Calculations on Ca2WO5 (space group #5) (at a temperature of 600 K) with DFT (r2SCAN) yield a Λ_median of heat-carrying phonons of 13 nm, a v_median of heat-carrying phonons of 2.7 km s⁻¹ and a τ_median of heat-conducting phonons of 4.2 ps.